Computed values

We ran r2SCAN+rVV10 shifted to the HSE06 gap on C4H12Cl2CoN20 (P4nc) and found that its zero-frequency electronic refractive index is 1.72, its ε_∞ is 2.97, its real part of the complex refractive index at 589 nm is 1.74, its Δn (long-wavelength limit) is 0.059, its birefringence at a wavelength of 589 nm is 0.062 and its Abbe coefficient is 48. We ran r2SCAN+rVV10 shifted to the HSE06 gap on Sr5Al2Sb6 (Pnma) and found that its zero-frequency electronic refractive index is 3.27, its ε_∞ is 10.7, its real part of the complex refractive index at 589 nm is 4.18, its Δn (long-wavelength limit) is 0.495, its birefringence at a wavelength of 589 nm is 0.763 and its threshold energy for direct absorption of 1 per micrometer is 1.58 eV. We ran r2SCAN+rVV10 shifted to the HSE06 gap on Rb3Mg2SnCl9 (P-3m1) and found that its zero-frequency electronic refractive index is 1.78, its ε_∞ is 3.16, its real part of the complex refractive index at 589 nm is 1.82, its Δn (long-wavelength limit) is 0.009, its birefringence at a wavelength of 589 nm is 0.008 and its Abbe coefficient is 25. We ran r2SCAN+rVV10 shifted to the HSE06 gap on K2NaYBr6 (P21/c) and found that its zero-frequency electronic refractive index is 1.74, its ε_∞ is 3.03, its real part of the complex refractive index at 589 nm is 1.77, its Δn (long-wavelength limit) is 0.005, its birefringence at a wavelength of 589 nm is 0.006 and its Abbe coefficient is 33. We ran r2SCAN+U shifted to the HSE06 gap on CaUF6 (Fm-3m) and found that its zero-frequency electronic refractive index is 1.39, its ε_∞ is 1.93, its real part of the complex refractive index at 589 nm is 1.40, its Abbe coefficient is 68, its threshold energy for direct absorption of 1 per micrometer is 6.73 eV and its calculated absorption edge offset above E_g is 3.11 eV. When Na3AsO3S (R3c) is calculated with r2SCAN shifted to the HSE06 gap, the zero-frequency electronic refractive index is 1.73, the ε_∞ is 2.99, the real part of the complex refractive index at 589 nm is 1.76, the Δn (long-wavelength limit) is 0.112, the birefringence at a wavelength of 589 nm is 0.127 and the Abbe coefficient is 33. We ran r2SCAN+U shifted to the HSE06 gap on BaLa2CrO5 (Immm) and found that its zero-frequency electronic refractive index is 2.12, its ε_∞ is 4.47, its real part of the complex refractive index at 589 nm is 2.12, its Δn (long-wavelength limit) is 0.055, its birefringence at a wavelength of 589 nm is 0.067 and its threshold energy for direct absorption of 1 per micrometer is 1.45 eV. When dibismuth trisulfate (Bi2(SO4)3) (C2/c) is calculated with r2SCAN shifted to the HSE06 gap, the zero-frequency electronic refractive index is 1.68, the ε_∞ is 2.81, the real part of the complex refractive index at 589 nm is 1.70, the Δn (long-wavelength limit) is 0.020, the birefringence at a wavelength of 589 nm is 0.021 and the Abbe coefficient is 39.